r²SCAN+rVV10 predicts that rhombohedral AgSH in #160 has a cell volume V (hexagonal axes, Z = 3) of 148.0 Å³. r²SCAN gives LiLuMo2O8 in P2 a cell volume V (Z = 1) of 143.4 Å³. GGA-PBEsol gives CsTbCdSe3 in Cmcm a cell volume V of 736.3 Å³ and a number of atoms in the cell of 24. PET-OMAD-S (machine-learned potential) predicts that BaCaAu2P2 in C2/m has a cell volume V of 269.2 Å³ and a number of atoms in the cell of 12. GGA-PBEsol predicts that tetragonal CrLa2O4 in #139 has a cell volume V of 181.6 Å³ and a number of atoms in the cell of 14. GGA-PBEsol gives tetragonal Ir2YP in #141 a cell volume V (Z = 8) of 542.7 Å³. GAM predicts that NiCu3 in R-3m has a cell volume V (hexagonal axes) of 145.2 Å³, a number of atoms in the cell of 12 and a volume per atom of 12.10 Å³. GGA-PBE predicts that orthorhombic PdAuMn2 in #47 has a cell volume V (Z = 1) of 60.99 Å³. GGA-PBEsol gives trigonal HfSi2CGe2 in #156 a cell volume V of 96.85 Å³ and a number of atoms in the cell of 6. PET-OMAD-S (machine-learned potential) gives tetragonal ZrHfCN in #123 a cell volume V of 48.04 Å³, a number of atoms in the cell of 4 and a volume per atom of 12.01 Å³. r²SCAN gives cubic AgScCs2Cl6 in #225 a cell volume V (Z = 4) of 1147 Å³ and a volume per atom of 28.68 Å³. HSE predicts that CaLaGaS4 in P21/m has a cell volume V (Z = 2) of 330.7 Å³. OFR2 gives orthorhombic Cr3Ti in #71 a cell volume V (Z = 2) of 97.22 Å³. SevenNet-l3i5 (machine-learned potential) gives tetragonal PbAl8 in #139 a cell volume V (Z = 2) of 332.1 Å³ and a volume per atom of 18.45 Å³. PET-OMat-S (machine-learned potential) gives tetragonal GaNaSeTe in #99 a cell volume V (4 atoms) of 99.67 Å³. r²SCAN predicts that hexagonal MoSc3N5 in #194 has a cell volume V of 211.1 Å³ and a number of atoms in the cell of 18. r²SCAN+rVV10 gives monoclinic Cr2Zn2NaO10H3 in #12 a cell volume V (Z = 2) of 373.0 Å³. r²SCAN predicts that rhombohedral U2CaN4 in #166 has a cell volume V (hexagonal axes, Z = 3) of 342.3 Å³ and a volume per atom of 16.30 Å³. r²SCAN+U predicts that CaSO4 in I41/a has a cell volume V (24 atoms) of 273.4 Å³. PET-OMAD-S (machine-learned potential) predicts that triclinic Si2As3PO14 in #1 has a cell volume V of 210.5 Å³ and a number of atoms in the cell of 20. r²SCAN predicts that tetragonal CoGdCaO4 in #107 has a cell volume V (14 atoms) of 159.9 Å³ and a volume per atom of 11.42 Å³. r²SCAN gives orthorhombic Ru2O5 in #57 a cell volume V of 594.2 Å³ and a number of formula units Z of 8. LDA predicts that tetragonal AuPd2Pt in #123 has a cell volume V of 59.40 Å³ and a number of atoms in the cell of 4. HSE gives LaSi3 in Pmmn a cell volume V of 156.0 Å³ and a number of atoms in the cell of 8. r²SCAN gives orthorhombic Sn3NiCr2 in #65 a cell volume V of 234.4 Å³, a number of atoms in the cell of 12 and a volume per atom of 19.54 Å³. r²SCAN predicts that Ac3Th5O14 in R-3m has a cell volume V (hexagonal axes, 66 atoms) of 1126 Å³. r²SCAN+D3(BJ)-ATM gives CdHg3Te4 in P-4m2 a cell volume V of 279.8 Å³, a number of atoms in the cell of 8 and a volume per atom of 34.98 Å³. MACE-MPA-0 (machine-learned potential) gives hexagonal Ni3N a cell volume V of 76.69 Å³ and a number of formula units Z of 2. r²SCAN predicts that monoclinic Na2B2Se7 in #15 has a cell volume V (Z = 4) of 1057 Å³ and a volume per atom of 24.02 Å³. r²SCAN+U predicts that tetragonal VLi2F6 in #136 has a cell volume V (Z = 2) of 185.9 Å³ and a volume per atom of 10.33 Å³. MACE-MPA-0 (machine-learned potential) predicts that cubic double perovskite OsCdBa2O6 has a cell volume V (40 atoms) of 608.0 Å³ and a volume per atom of 15.20 Å³. LDA gives trigonal Ag3RbTeSe in #156 a cell volume V (Z = 1) of 178.3 Å³ and a volume per atom of 29.72 Å³.